Computed values

r2SCAN meta-GGA run on beta-NaFeO2-type lithium thioindate (remark: signs depend on the cell's orientation) finished: SHG coefficient d33 = 10.8 pm/V, SHG coefficient d31 = -4.91 pm/V, SHG coefficient d32 = -4.43 pm/V
r2SCAN meta-GGA run on sodalite-type Al6O12SSr4 (remark: signs depend on the cell's orientation) finished: SHG coefficient d14 = -0.74 pm/V
r2SCAN meta-GGA run on BaCa2N4W in Pmn21 (remark: signs depend on the cell's orientation) finished: SHG coefficient d33 = -9.10 pm/V, SHG coefficient d31 = 7.78 pm/V, SHG coefficient d32 = 6.61 pm/V
r2SCAN meta-GGA run on CsH2AsO4 in Fdd2 (remark: signs depend on the cell's orientation) finished: SHG coefficient d31 = -0.78 pm/V, SHG coefficient d32 = 0.27 pm/V, SHG coefficient d33 = -0.20 pm/V
r2SCAN meta-GGA run on Al4O15Sr6Y2 in C2 (remark: signs depend on the cell's orientation) finished: SHG coefficient d22 = -0.56 pm/V, SHG coefficient d23 = 0.21 pm/V, SHG coefficient d16 = -0.02 pm/V, SHG coefficient d14 = -0.01 pm/V
r2SCAN meta-GGA run on K2ZnCl4 in Pna21 (remark: signs depend on the cell's orientation) finished: SHG coefficient d31 = -0.02 pm/V, SHG coefficient d33 = 0.02 pm/V, SHG coefficient d32 = 0.00 pm/V
r2SCAN meta-GGA run on CBBF in R32 (remark: signs depend on the cell's orientation) finished: SHG coefficient d11 = 0.50 pm/V
r2SCAN meta-GGA run on BaCaAuSb in F-43m (remark: signs depend on the cell's orientation) finished: SHG coefficient d14 = -134 pm/V
r2SCAN meta-GGA run on CsPbF3 in R3c (remark: signs depend on the cell's orientation) finished: SHG coefficient d33 = 1.68 pm/V, SHG coefficient d31 = 0.38 pm/V, SHG coefficient d22 = -0.30 pm/V
r2SCAN meta-GGA run on Mg2O6TeZn in R3 (remark: signs depend on the cell's orientation) finished: SHG coefficient d33 = -2.61 pm/V, SHG coefficient d11 = 1.32 pm/V, SHG coefficient d31 = -0.96 pm/V, SHG coefficient d22 = 0.68 pm/V
r2SCAN meta-GGA run on chalcopyrite As2BeGe (remark: signs depend on the cell's orientation) finished: SHG coefficient d14 = 54.1 pm/V
r2SCAN meta-GGA run on Al2MgTe4 in I-4 (remark: signs depend on the cell's orientation) finished: SHG coefficient d14 = 27.2 pm/V, SHG coefficient d31 = -6.88 pm/V
r2SCAN meta-GGA run on Mg2SSe in I-42d (remark: signs depend on the cell's orientation) finished: SHG coefficient d14 = -2.29 pm/V
r2SCAN meta-GGA run on HfZrO4 in P21 (remark: signs depend on the cell's orientation) finished: SHG coefficient d22 = -8.30 pm/V, SHG coefficient d23 = 5.03 pm/V, SHG coefficient d16 = 2.91 pm/V, SHG coefficient d14 = 0.34 pm/V
r2SCAN meta-GGA run on barylite-1O (BaBe2O7Si2) (remark: signs depend on the cell's orientation) finished: SHG coefficient d33 = 0.84 pm/V, SHG coefficient d32 = -0.56 pm/V, SHG coefficient d31 = -0.33 pm/V
r2SCAN meta-GGA run on Al2O7Sb2Sr in R32 (remark: signs depend on the cell's orientation) finished: SHG coefficient d11 = -2.51 pm/V
r2SCAN meta-GGA run on CaMgP4Si2 in I-4 (remark: signs depend on the cell's orientation) finished: SHG coefficient d14 = 20.1 pm/V, SHG coefficient d31 = -8.37 pm/V
r2SCAN meta-GGA run on lithium cadmium borate in P-6 (remark: signs depend on the cell's orientation) finished: SHG coefficient d11 = 2.88 pm/V, SHG coefficient d22 = -1.52 pm/V
r2SCAN meta-GGA run on KTbGeS4 in P21 (remark: signs depend on the cell's orientation) finished: SHG coefficient d22 = 9.95 pm/V, SHG coefficient d23 = -2.50 pm/V, SHG coefficient d16 = -2.01 pm/V, SHG coefficient d14 = 0.45 pm/V
r2SCAN meta-GGA run on Be3Se4Zn in P-43m (remark: signs depend on the cell's orientation) finished: SHG coefficient d14 = 6.18 pm/V
r2SCAN meta-GGA run on HfPd4Sb4Ti2 in I-42m (remark: signs depend on the cell's orientation) finished: SHG coefficient d14 = -52.5 pm/V
r2SCAN meta-GGA run on PtP2S6 in C2 (remark: signs depend on the cell's orientation) finished: SHG coefficient d16 = 71.8 pm/V, SHG coefficient d22 = -64.3 pm/V, SHG coefficient d23 = 4.79 pm/V, SHG coefficient d14 = 0.55 pm/V
r2SCAN meta-GGA run on BaO6TaV in P3 (remark: signs depend on the cell's orientation) finished: SHG coefficient d11 = 6.16 pm/V, SHG coefficient d22 = -5.97 pm/V, SHG coefficient d33 = 3.19 pm/V, SHG coefficient d31 = -3.17 pm/V
r2SCAN meta-GGA run on Ba4Bi2O in I4mm (remark: signs depend on the cell's orientation) finished: SHG coefficient d33 = 49.0 pm/V, SHG coefficient d31 = -24.1 pm/V
r2SCAN meta-GGA run on CaB4O7 in Pmn21 (remark: signs depend on the cell's orientation) finished: SHG coefficient d33 = -1.43 pm/V, SHG coefficient d31 = 0.93 pm/V, SHG coefficient d32 = 0.68 pm/V
r2SCAN meta-GGA run on GeO5Sr3 in I4cm (remark: signs depend on the cell's orientation) finished: SHG coefficient d33 = 0.95 pm/V, SHG coefficient d31 = -0.43 pm/V
r2SCAN meta-GGA run on P2S7Zn2 in C2 (remark: signs depend on the cell's orientation) finished: SHG coefficient d16 = -19.7 pm/V, SHG coefficient d23 = 15.8 pm/V, SHG coefficient d14 = 6.24 pm/V, SHG coefficient d22 = -2.13 pm/V
r2SCAN meta-GGA run on Ag2La2O2SeTe in P4mm (remark: signs depend on the cell's orientation) finished: SHG coefficient d31 = 5.22 pm/V, SHG coefficient d33 = -2.62 pm/V
r2SCAN meta-GGA run on Cu3NbS2Se2 in Cmm2 (remark: signs depend on the cell's orientation) finished: SHG coefficient d31 = 10.8 pm/V, SHG coefficient d32 = -8.61 pm/V, SHG coefficient d33 = -7.02 pm/V
r2SCAN meta-GGA run on CsZnPO4 in Pna21 (remark: signs depend on the cell's orientation) finished: SHG coefficient d33 = -1.07 pm/V, SHG coefficient d32 = 1.07 pm/V, SHG coefficient d31 = 0.10 pm/V
r2SCAN meta-GGA run on AgAlGeO4 in I-4 (remark: signs depend on the cell's orientation) finished: SHG coefficient d31 = -0.49 pm/V, SHG coefficient d14 = 0.24 pm/V